DFT results

C11b Zr$_2$Pd by vdW-DF-cx → cell volume V (6 atoms) 117.1 Å³
GaAl3P3Sb [Amm2] by LAK → unit cell volume 370.0 Å³, number of formula units Z 2, volume per atom 23.12 Å³
TiCo$_6$Ge$_6$ [P6/mmm] by PBE → conventional cell volume 170.5 Å³, number of formula units Z 1
Cu2HgSnSTe3 [Cm] by PBEsol → unit cell volume 434.6 Å³, number of formula units Z 2, volume per atom 27.16 Å³
SnPtTa$_4$Te$_{12}$ [P$\bar{1}$] by rev-vdW-DF2 → cell volume V 498.9 Å³, number of atoms in the cell 18
La$_4$Ni$_3$PtSn$_2$ [Cm] by r2SCAN → unit cell volume 471.1 Å³, number of formula units Z 2, volume per atom 23.55 Å³
GaVS$_4$ [Pnc2] by HSE06 → unit-cell volume (Z = 2) 218.6 Å³
Be$_3$HgS$_3$Se [P3m1] by SevenNet-0+D3(BJ) (machine-learned potential) → unit cell volume 137.2 Å³, number of atoms in the cell 8
CuInSiO$_4$ [I2$_1$2$_1$2$_1$] by MACE-MPA-0 (machine-learned potential) (remark: doubtful: it relaxed to a cell whose proportions differ from the given one's by over 8%) → volume of the conventional unit cell 361.9 Å³, number of atoms in the cell 28
Ni$_2$GeTe$_5$ [R$\bar{3}$m] by r2SCAN+rVV10 → unit cell volume (hexagonal axes) 1142 Å³, number of formula units Z 6
YSc$_2$In$_2$N$_5$ [R$\bar{3}$m] by MACE-MPA-0 (machine-learned potential) → volume of the conventional unit cell (hexagonal axes, Z = 3) 381.7 Å³
Ca2YCu2 [P4/mbm] by r2SCAN → unit cell volume 250.4 Å³, number of atoms in the cell 10